First-principles data

* amorphous SiO2–BaO (74 mol% SiO2, 26 mol% BaO): r2SCAN+rVV10 (remark: a learned potential made the glass) mass density 3.305 g/cm³, Young's modulus (Y) 58.397 GPa, mean coordination of the cations 4.950, avg. bond length 2.114 Å, energy of formation ΔE_f -3.092 eV/atom
* amorphous SiO2–GeO2–CaO (55 mol% SiO2, 34 mol% GeO2, 11 mol% CaO): r2SCAN+rVV10 (remark: a learned potential made the glass) Cahill–Pohl κ_min at 300 K 0.91 W m⁻¹ K⁻¹, Cahill minimum lattice thermal conductivity κ_min at high temperature 1.0 W m⁻¹ K⁻¹, longitudinal elastic wave speed 4.89 km s⁻¹, shear-wave velocity V_S 2.93 km s⁻¹
* Ag3Br3F (#63): r2SCAN+rVV10 DOS at E_F 0.49 per eV per atom
* Rb3Cu2Br7 (#68): r2SCAN+U+rVV10 ΔE_f -1.23 eV/atom
* CrOF (#31): r2SCAN+U shear modulus G 75 GPa, Young's modulus (Y) 197 GPa
* Rb2SrF4 (#61): DFT (r2SCAN) per-atom electron population of the occupied Rb(4p) states 6.0, DOS-weighted average of E − E_VBM over occupied Rb 4p states -7.22 eV, per-atom electron population of the occupied F(2p) states 5.8, DOS-weighted average of E − E_VBM over occupied F 2p states -0.55 eV
* FrAuH3 (#139): DFT (r2SCAN) in-plane electron effective mass m*_ab 0.44 m_0, effective mass of electrons along the crystallographic c axis 0.41 m_0
* CsSnS3 (P-1): r2SCAN+rVV10 phonon cutoff frequency 470 1/cm, mean vibrational frequency 175 1/cm, Debye temperature θ_D from the average phonon frequency 336 K, maximum phonon gap 102 1/cm, zero-point energy 32.6 meV atom⁻¹, specific heat at constant volume at 298 K 0.330 J/(g K)
* Fd-3m C(100) on Fm-3m Cs2PtCl6(100), fit 2: r2SCAN+rVV10 with HSE06 band edges E_v(film) - E_v(substrate) -0.181 eV, E_c(film) - E_c(substrate) 1.97 eV
* MgGaP (#129): DFT-PBEsol (remark: without LO-TO splitting) top zone-centre optical mode 350 1/cm
* inverse spinel magnesium indate (#74), hole-type charge carriers: HSE06+SOC Seebeck coefficient at 300 K and a carrier concentration of 1e+18 cm⁻³ 717 uV/K, Seebeck coefficient at 300 K and a carrier concentration of 1e+19 cm⁻³ 520 uV/K, Seebeck coefficient at 300 K and a carrier concentration of 1e+20 cm⁻³ 336 uV/K, Seebeck coefficient at 300 K and a carrier concentration of 1e+21 cm⁻³ 195 uV/K
* CdZn4Te4S (#44), tellurium vacancy, Wyckoff position 4d (0, 0.1, 0.3): DD-RSH-CAM transition level ε(2+/0) measured from the VBM 0.94 eV, transition level ε(2+/0) measured down from the CBM 1.49 eV, transition level ε(0/2−) measured from the VBM 1.86 eV, transition level ε(0/2−) measured down from the CBM 0.57 eV
* CClAs (#107), under 1.5 GPa: rVV10 volume 27.0 Å³/atom
* KNiTc2O8 (C2/m): r2SCAN+U per-atom electron population of the occupied O(2p) states 4.8, centre of gravity of the occupied O 2p states with respect to the Fermi energy -5.34 eV
* Ca3Mg2Ga (#65): DFT (r2SCAN) mean atoms-in-molecules (AIM) basin volume for Ca 17.0 Å3, mean atoms-in-molecules (AIM) basin volume for Mg 37.9 Å3, mean atoms-in-molecules (AIM) basin volume for Ga 44.2 Å3
* amorphous ZnO–Ga2O3–SnO2 (54.8 mol% ZnO, 19 mol% Ga2O3, 26.2 mol% SnO2): r2SCAN with HSE06's shift (remark: a learned potential made the glass) refractive index at 633 nm 2.008
* AgCuFe2O4 (#187): hybrid DFT (HSE06) largest unsigned sphere-projected magnetic moment among iron sites 4.05 Bohr magnetons, largest unsigned sphere-projected magnetic moment among oxygen sites 0.28 Bohr magnetons
* NiZrGeAs (#129), (100) surface plane, film 3.7 angstroms in thickness: hybrid DFT (HSE06) calculated bandgap energy 0.00 eV
* BiGa2IrO8 (#65): hybrid DFT (HSE06) largest unsigned sphere-projected magnetic moment among iridium sites 0.88 Bohr magnetons, largest unsigned sphere-projected magnetic moment among oxygen sites 0.17 Bohr magnetons
* RbTlS (P3m1), (11-20) surface, 6.4 Å film: HISS surface IP 4.43 eV
* amorphous S82Si18: r2SCAN+D3 (remark: a learned potential made the glass) per-atom formation energy -0.312 eV/atom
* Y3Mg3Rh2Ga (P-62m): DFT (r2SCAN) principal EFG component V_zz at the Rh site 5.40 ×10²¹ V/m², (V_xx − V_yy)/V_zz at the Rh site 0.00, principal EFG component V_zz at the Ga site -1.39 ×10²¹ V/m², (V_xx − V_yy)/V_zz at the Ga site 0.00, absolute value of eQV_zz/h at the gallium nucleus 5.77 MHz, highest NQR transition frequency for Ga 2.88 MHz
* Ba3SrBi2S (Immm): r2SCAN shifted to the HSE06 gap+SOC calculated onset energy in excess of the band gap E_g 0.21 eV, threshold energy for direct absorption of 10 per micrometer 1.39 eV, α_direct at λ = 589 nm 26 per μm, η_max of an ideal 0.5 μm thick solar cell (direct transitions only) 17.3 %
* Rb3La2BiSe6 (C2/m): r2SCAN+rVV10 conduction-band effective mass at 2° from the normal to the (001) plane 0.70 m_0, conduction-band effective mass normal to that direction 1.1 m_0